[r2SCAN meta-GGA] Zr2V2B3 [C2/m]: mean distance from the B site to its first shell of neighbours = 2.255 Å